Calculated properties

Formula  Space group  Method  Result
Ag$_{2}$In$_{2}$SiSe$_{6}$  Cc, #9  r2SCAN+rVV10  B/G 2.15; v$_{l}$ 3.26 km s⁻¹; speed of sound (transverse waves) 1.75 km s⁻¹; average sound velocity 1.95 km s⁻¹; Debye temperature T$_{D}$ 197 K; lower limit of lattice thermal conductivity 0.43 W/(m K)
Cs3Cu2F7  I4/mmm  r²SCAN  distance between the nearest copper and fluorine atoms 1.89 Å; distance between the nearest cesium and fluorine atoms 2.96 Å
CuCd$_{2}$InSe$_{4}$  Cm, #8  r²SCAN  smallest interatomic separation 2.441 Å
CsCl-type MgRh  -  r²SCAN  formation enthalpy -0.47 eV atom⁻¹